Task: estimate the r2SCAN+rVV10 result for amorphous Al53Si47 oxide (remark: a learned potential made the glass).
Answer: average Born effective charge of Al 2.73 e, average Born effective charge of O -1.70 e and average Born effective charge of Si 3.18 e

Q: What does r2SCAN+rVV10 give for melt-quenched amorphous (HfO2)0.831(Ta2O5)0.093(ZrO2)0.077 (remark: a learned potential made the glass)?
A: The average Born effective charge of Hf is 5.10 e, the average Born effective charge of O is -2.51 e, the average Born effective charge of Ta is 5.88 e and the average Born effective charge of Zr is 5.07 e.

Task: estimate the r2SCAN+rVV10 result for melt-quenched amorphous Si63C23H14 (2.222 g/cc) (remark: a learned potential made the glass).
Answer: average Born effective charge of C -2.94 e, average Born effective charge of H -0.63 e and average Born effective charge of Si 1.20 e

Q: What does r2SCAN+rVV10 give for melt-quenched amorphous (MgO)0.479(Al2O3)0.227(HfO2)0.294 (remark: a learned potential made the glass)?
A: The average Born effective charge of Al is 2.73 e, the average Born effective charge of Hf is 4.44 e, the average Born effective charge of Mg is 2.06 e and the average Born effective charge of O is -2.03 e.

Task: estimate the r2SCAN+rVV10 result for melt-quenched amorphous Ge40Te27S33 (at.%) (remark: a learned potential made the glass).
Answer: average Born effective charge of Ge 2.27 e, average Born effective charge of S -1.94 e and average Born effective charge of Te -1.08 e

Task: estimate the r2SCAN+rVV10 result for amorphous Nb45Ta33Hf22 oxide (remark: a learned potential made the glass).
Answer: average Born effective charge of Hf 5.39 e, average Born effective charge of Nb 5.96 e, average Born effective charge of O -2.47 e and average Born effective charge of Ta 6.22 e

Q: What does r2SCAN+rVV10 give for melt-quenched amorphous Ge5Se63S32 (at.%) (remark: a learned potential made the glass)?
A: The average Born effective charge of Ge is 2.40 e, the average Born effective charge of S is -0.34 e and the average Born effective charge of Se is -0.02 e.

Task: estimate the r2SCAN+rVV10 result for melt-quenched amorphous (Al2O3)0.446(B2O3)0.207(SiO2)0.264(SrO)0.083 (remark: a learned potential made the glass).
Answer: average Born effective charge of Al 2.72 e, average Born effective charge of B 2.20 e, average Born effective charge of O -1.70 e, average Born effective charge of Si 3.14 e and average Born effective charge of Sr 2.46 e

Task: estimate the r2SCAN+rVV10 result for melt-quenched amorphous (Ta2O5)0.559(Al2O3)0.243(BaO)0.198 (remark: a learned potential made the glass).
Answer: average Born effective charge of Al 3.16 e, average Born effective charge of Ba 2.88 e, average Born effective charge of O -2.21 e and average Born effective charge of Ta 5.44 e

Q: What does r2SCAN+rVV10 give for melt-quenched amorphous SiO1.607N0.262 (remark: a learned potential made the glass; the cells have voids)?
A: The average Born effective charge of N is -1.93 e, the average Born effective charge of O is -1.66 e and the average Born effective charge of Si is 3.18 e.

Task: estimate the r2SCAN+rVV10 result for melt-quenched amorphous (TiO2)0.61(ZrO2)0.39 (remark: a learned potential made the glass).
Answer: average Born effective charge of O -2.62 e, average Born effective charge of Ti 5.10 e and average Born effective charge of Zr 5.50 e

Q: What does r2SCAN+rVV10 give for melt-quenched amorphous (SnO2)0.452(SiO2)0.258(ZrO2)0.215(In2O3)0.075 (remark: a learned potential made the glass)?
A: The average Born effective charge of In is 3.35 e, the average Born effective charge of O is -2.07 e, the average Born effective charge of Si is 3.48 e, the average Born effective charge of Sn is 4.02 e and the average Born effective charge of Zr is 4.87 e.